DFT results

BiSc6S3 (100) surface (P21/m, monoclinic), outermost layer Bi, subsurface Sc by DFT (r2SCAN) -> surface formation energy 0.76 J/m^2
CdAl4As4S (100) surface (Imm2, orthorhombic) by DFT (r2SCAN) -> surface formation energy 0.78 J/m^2